jeppeite (potassium hexatitanate) by r2SCAN+rVV10 => ΔH_f -3.25 eV/atom
trigonal GeMoAsTe2 [P-3m1, trigonal] by rev-vdW-DF2 => ΔH_f -0.12 eV/atom
monoclinic KTaO2(TeO3) [P2_1/m, monoclinic] by r²SCAN => ΔH_f -2.21 eV/atom
trigonal Mg5Cu3Sb5 [P3m1, trigonal] by r²SCAN => ΔH_f -0.30 eV/atom